DFT results

## hexagonal diiron silicide [P$\bar{6}$2m, no. 189]
r2SCAN meta-GGA results
log moment slope with log volume: 0.55
hydrostatic bulk modulus: 190 GPa

## monoclinic BiPtY$_4$ [P2$_1$/m, no. 11]
r2SCAN meta-GGA results
log moment slope with log volume: -6.72
hydrostatic bulk modulus: 55.0 GPa

## V13Mo2 [P-1]
r2SCAN meta-GGA results
log moment slope with log volume: 7.59
hydrostatic bulk modulus: 166 GPa

## tetragonal gadolinium oxybromide [P4/nmm, no. 129]
r2SCAN+rVV10 results
log moment slope with log volume: 0.01
hydrostatic bulk modulus: 24.7 GPa

## orthorhombic Al$_2$GaPt$_2$NiTi$_3$ [Amm2, no. 38]
r2SCAN meta-GGA results
log moment slope with log volume: -0.29
hydrostatic bulk modulus: 167 GPa

## orthorhombic potassium tetrafluoroargentate(II) [Cmce, no. 64]
r2SCAN meta-GGA results
log moment slope with log volume: 0.10
hydrostatic bulk modulus: 41.1 GPa

## Zr2PtAl3 [R-3m]
r2SCAN meta-GGA results
log moment slope with log volume: 2.32
hydrostatic bulk modulus: 146 GPa

## rhombohedral VScN$_2$ [R$\bar{3}$m, no. 166]
r2SCAN meta-GGA results
log moment slope with log volume: 1.62
hydrostatic bulk modulus: 237 GPa

## Sc5Ge2Te2 [Cmce]
r2SCAN meta-GGA results
log moment slope with log volume: 2.97
hydrostatic bulk modulus: 70.7 GPa

## tetragonal CoYP [I4$_1$md, no. 109]
r2SCAN meta-GGA results
log moment slope with log volume: 6.11
hydrostatic bulk modulus: 126 GPa

## rhombohedral Co$_{12}$CeB$_6$ [R$\bar{3}$m, no. 166]
r2SCAN meta-GGA results
log moment slope with log volume: 1.44
hydrostatic bulk modulus: 221 GPa

## orthorhombic Mn$_5$ON$_4$ [Immm, no. 71]
r2SCAN meta-GGA results
log moment slope with log volume: 0.65
hydrostatic bulk modulus: 177 GPa